1. Hf2 Sb1 Zr1 in Cmcm: DFT-r2SCAN real part of the dielectric constant at a wavelength of 633 nm -1.5, imaginary permittivity ε″ at 633 nm 25
2. Ba₂Si (dibarium silicide) in Pnma, N dopant on a Si site, growth conditions most conducive to defect formation: r²SCAN with HSE06 band edges (remark: further charges may be stable) defect formation energy E^f for a mid-gap Fermi level 1.27 eV
3. C₁₃H₁₁N in Pc: r²SCAN+rVV10 shifted to the HSE06 gap theoretical excess of the optical onset over the energy gap 0.11 eV, photon energy at which the direct absorption coefficient reaches 10 μm⁻¹ 3.24 eV, coefficient of direct absorption for 589 nm light 0.00 per μm, η_max of an ideal 0.5 μm thick solar cell (direct transitions only) 3.0 %
4. Na1 O6 Os1 Si1 Sr1 in F4̄3m: DFT-HSE06 heat of formation -2.0 eV per atom